DFT results

Compound, Space group, Case, Method, Sommerfeld coefficient [mJ/(mol K²)]
PdNiCo2, Pmm2, -, PBEsol+DMFT, 101.72
spinel Ni3Se4, -, +0.5% equibiaxial strain in (001), PBEsol+DMFT, 15.533
CuAl2-type FeGe2, -, -1.5% uniaxial deformation along [001], PBEsol+DMFT, 33.06
Co2DySi2, I4/mmm, "(100)-oriented surface, slab thickness = 3.8 Å", PBEsol+DMFT, 18.340
L21 SnCuNi2, -, -, PBEsol+DMFT, 5.768
NiZrB4, Cmmm, -, PBEsol+DMFT, 3.852
NbSi3C4, R3m, -, PBEsol+DMFT, 9.176
Fe3B, I-42m, -2.4% equibiaxial strain in (100), PBEsol+DMFT, 38.840
Au4Nb, I4/m, -, PBEsol+DMFT, 15.130
ZrIrFe, Imma, -, PBEsol+DMFT, 39.36
Co4NiTi, F-43m, -, PBEsol+DMFT, 80.22
VWTa2Te8, P3m1, -, PBEsol+DMFT, 37.50